According to r²SCAN, Gd3La13O24 (C2) has a heat capacity at constant volume (50 K) of 168 J/(mol K), a heat capacity at constant volume (100 K) of 428 J/(mol K), a heat capacity at constant volume (200 K) of 736 J/(mol K), a heat capacity at constant volume (298 K) of 860 J/(mol K), a heat capacity at constant volume (600 K) of 960 J/(mol K) and a heat capacity at constant volume (1000 K) of 984 J/(mol K). According to r²SCAN, CuNiTi (I4mm) has an E_above_hull of 0.0 meV per atom, an E_coh of 4.72 eV per atom, a Fermi-level density of states of 0.43 per eV per atom, a bare electronic specific heat coefficient γ of 3.03 mJ/(mol K²) and a D_calc of 7.46 g/cm^3. According to r²SCAN, Ag3Sn co-doped with Cu (9 of 18 Ag sites) and Al (3 of 6 Sn sites) (remark: it fails the test of stability) has a relative volume of formation of -4.38 %, a ΔH_f of -0.01025 eV/atom and an energy relative to competing phases of 0.097 eV/atom. At the r2SCAN+rVV10 level, PuF5 (I4/m) shows a heat capacity at constant volume (50 K) of 40.8 J/(mol K), a heat capacity at constant volume (100 K) of 78.0 J/(mol K), a heat capacity at constant volume (200 K) of 111.6 J/(mol K), a heat capacity at constant volume (298 K) of 127.8 J/(mol K), a heat capacity at constant volume (600 K) of 142.8 J/(mol K) and a heat capacity at constant volume (1000 K) of 147.0 J/(mol K). At the r²SCAN level, Ag3Sn co-doped with Zn (4 of 18 Ag sites) and Sb (3 of 6 Sn sites) (remark: it fails the test of stability) shows a relative volume of formation of -4.05 %, a ΔH_f of 0.0661 eV/atom and an energy relative to competing phases of 0.093 eV/atom. At the r²SCAN level, Zr4FeRu3 (P4/mmm) shows an E_above_hull of 28 meV per atom, an E_coh of 6.34 eV per atom, a Fermi-level density of states of 0.33 per eV per atom, a bare electronic specific heat coefficient γ of 6.32 mJ/(mol K²) and a D_calc of 8.81 g/cm^3. At the r²SCAN level, La6CoIr2 (P21/c) shows an E_above_hull of 56 meV per atom, an E_coh of 5.16 eV per atom, a Fermi-level density of states of 1.04 per eV per atom, a bare electronic specific heat coefficient γ of 22.05 mJ/(mol K²), a D_calc of 7.84 g/cm^3 and a ΔE_f with SOC of -0.417 eV per atom. At the PBEsol+DMFT level, CoCr (Pm-3m) shows a γ_el of 58.64 mJ/(mol K²). According to r²SCAN, ZnSe (R3m) has a vibrational entropy at 50 K of 9.6 J/(mol K), a vibrational entropy at 100 K of 26.6 J/(mol K), a vibrational entropy at 200 K of 54.2 J/(mol K), a vibrational entropy at 298 K of 72.4 J/(mol K), a vibrational entropy at 600 K of 106.4 J/(mol K) and a vibrational entropy at 1000 K of 131.6 J/(mol K). Experiment gives ZnSe (F-43m) a standard entropy of 16.8 cal/(mol K) (298 K). At the r²SCAN level, breyite (CaSiO3) shows a heat capacity at constant volume (50 K) of 10.0 J/(mol K), a heat capacity at constant volume (100 K) of 33.0 J/(mol K), a heat capacity at constant volume (200 K) of 65.5 J/(mol K), a heat capacity at constant volume (298 K) of 84.5 J/(mol K), a heat capacity at constant volume (600 K) of 110.0 J/(mol K) and a heat capacity at constant volume (1000 K) of 118.5 J/(mol K). As measured, it has a heat capacity of 85.24 J/(mol K) (β, wollastonite, triclinic, 298 K). According to r²SCAN, SrBa3Te2O9 (P-3m1) has an E_above_hull of 100 meV per atom, an E_coh of 4.84 eV per atom, a Fermi-level density of states of 0.01 per eV per atom, a bare electronic specific heat coefficient γ of 0.3 mJ/(mol K²), a D_calc of 6.19 g/cm^3 and a ΔE_f with SOC of -2.298 eV per atom. According to r²SCAN, CoFe14Cr (Cmmm) has an E_above_hull of 20 meV per atom, an E_coh of 4.61 eV per atom, a Fermi-level density of states of 0.50 per eV per atom, a bare electronic specific heat coefficient γ of 18.7 mJ/(mol K²) and a D_calc of 7.94 g/cm^3. According to PBEsol+DMFT, Mo2WTaN4 (P-3m1) has a γ_el of 7.096 mJ/(mol K²). According to PBEsol+DMFT, Mo2SiGe (P2/m) has a γ_el of 8.780 mJ/(mol K²). At the r2SCAN, harmonic level, Ni3Hf (Pm-3m) (element: Ni) shows an ω_upper/ω_lower of the lowest phonon gap (r2SCAN, 1 if none) of 1, a ZPVE (r²SCAN) of 33.5 meV per atom, a r2SCAN phonon entropy S_ph(298 K) of 122.8 J/(mol K), a nickel phonon band centre ω_av (r2SCAN) of 197 cm⁻¹, a ⟨F⟩_Ni (r²SCAN) of 140 N/m and a 1D u_rms(Ni) at 0 K (r2SCAN) of 0.0398 Å. According to r²SCAN, NdAu2Si2 (I4/mmm) (remark: 4f levels left out) has an E_above_hull of 0.0 meV per atom, a Fermi-level density of states of 0.24 per eV per atom, a bare electronic specific heat coefficient γ of 2.80 mJ/(mol K²), a D_calc of 10.38 g/cm^3 and a ΔE_f with SOC of -0.656 eV per atom. According to r²SCAN, GaCo3Mn2 (P-3m1) has a heat capacity at constant volume (50 K) of 18.0 J/(mol K), a heat capacity at constant volume (100 K) of 71.4 J/(mol K), a heat capacity at constant volume (200 K) of 121.2 J/(mol K), a heat capacity at constant volume (298 K) of 135.6 J/(mol K), a heat capacity at constant volume (600 K) of 145.8 J/(mol K) and a heat capacity at constant volume (1000 K) of 148.2 J/(mol K). According to r²SCAN, Hf2C (Fd-3m) has a lowest ω_opt(Γ) (< 0 if imaginary) of 126.8 cm⁻¹, a mean coefficient of linear thermal expansion at room temperature of 4.598 10⁻⁶/K, a thermodynamic Grüneisen parameter γ_th at room temperature of 1.028, a constant-pressure heat capacity (Cp) at room temperature of 62.31 J/(mol K) and a third-law entropy at 298.15 K of 79.77 J/(mol K). According to r²SCAN, Pd14TaMg (P4/mmm) has an E_above_hull of 29 meV per atom, an E_coh of 4.48 eV per atom, a Fermi-level density of states of 0.82 per eV per atom, a bare electronic specific heat coefficient γ of 30.9 mJ/(mol K²), a D_calc of 11.68 g/cm^3 and a ΔE_f with SOC of -0.283 eV per atom. At the r²SCAN level, SrAl2S4 (I422) shows a third-law entropy at 298.15 K of 189.35 J/(mol K). According to r²SCAN, Mg6GaSn (Amm2) has an E_above_hull of 111 meV per atom, an E_coh of 2.09 eV per atom, a Fermi-level density of states of 0.35 per eV per atom, a bare electronic specific heat coefficient γ of 6.72 mJ/(mol K²), a D_calc of 3.21 g/cm^3 and a ΔE_f with SOC of -0.048 eV per atom. According to r²SCAN, CdCuDy (P-62m) has a Fermi-level density of states of 0.59 per eV per atom, a bare electronic specific heat coefficient γ of 4.20 mJ/(mol K²) and a D_calc of 9.16 g/cm^3. At the r2SCAN, harmonic, at constant volume level, MnMgLi4N4 (Pmmn) shows a harmonic heat capacity C_V at 298 K (r2SCAN) of 174 J/(mol K). According to r2SCAN+rVV10, non-crystalline As29In17Se54 (remark: a learned potential made the glass) has a vibrational entropy at 300 K of 5.00 k_B per atom and a phonon zero-point energy of 25.1 meV per atom.